Computed values

formula	space group	functional	result
Bi2BrI5	Cm	PBE+D3(BJ)	volume of the unit cell (16 atoms) 661.9 Å³
Ca2SnSe2S2	Pbam	HSE06	volume of the unit cell 343.2 Å³; number of formula units Z 2; volume per atom 24.51 Å³
Mg2KAlTe4	I-42m	r²SCAN	volume of the unit cell (16 atoms) 551.0 Å³
Cs3GaO3	C2/m	PBEsol	volume of the unit cell 635.6 Å³; number of atoms in the cell 28; volume per atom 22.70 Å³
Sr2SiO4	P21/m	r²SCAN	volume of the unit cell 200.2 Å³; number of formula units Z 2; volume per atom 14.30 Å³
CuInSn	P42/mmc	r2SCAN+D3(BJ)-ATM	volume of the unit cell (Z = 2) 126.6 Å³
BaYBi	I4/mmm	PBE	volume of the unit cell (Z = 4) 457.4 Å³
Tb8P2S7	P-31m	r²SCAN	volume of the unit cell 390.0 Å³; number of atoms in the cell 17
CaCrCl6	R-3	r²SCAN	volume of the unit cell (hexagonal axes, Z = 3) 576.2 Å³
Zr4PtSi3	Pm	MACE-MPA-0 (machine-learned potential)	volume of the unit cell (Z = 1) 146.7 Å³
TlPbAs	P-3m1	r2SCAN+rVV10	volume of the unit cell (Z = 2) 176.6 Å³; volume per atom 29.43 Å³
ZnGa2O4 spinel	-	CHGNet 0.3.0 (machine-learned potential)	volume of the unit cell (56 atoms) 604.2 Å³
face-centered cubic Nb	-	PBEsol	volume of the unit cell 72.22 Å³; number of atoms in the cell 4; volume per atom 18.05 Å³
AgIn6Bi	P4/mmm	PBEsol	volume of the unit cell 199.7 Å³; number of atoms in the cell 8; volume per atom 24.97 Å³
MgGeN2	R3m	PBE+D3(BJ)	volume of the unit cell (hexagonal axes, 12 atoms) 147.2 Å³
Ba3Mg2CdO6	C2	PBEsol	volume of the unit cell 418.4 Å³; number of formula units Z 2
Hf2CuGe2	C2/m	PBEsol	volume of the unit cell (Z = 4) 328.3 Å³
Tl3VS4	I-43m	rVV10	volume of the unit cell (Z = 2) 440.8 Å³
AuO	F-43m	r²SCAN	volume of the unit cell (8 atoms) 128.9 Å³; volume per atom 16.11 Å³
scheelite-type BaMoO4	I41/a	r2SCANh	volume of the unit cell (24 atoms) 400.3 Å³
beta-quartz GeO2	-	r²SCAN	volume of the unit cell (Z = 3) 147.0 Å³
Ca2LaBi5	I4/mmm	r2SCAN+rVV10	volume of the unit cell 492.2 Å³; number of atoms in the cell 16; volume per atom 30.76 Å³
Mo2S3Se	Pmc21	PBE+D3(BJ)	volume of the unit cell 214.5 Å³; number of formula units Z 2
BaEuRu4Al6	P6/mmm	PBEsol	volume of the unit cell 216.9 Å³; number of atoms in the cell 12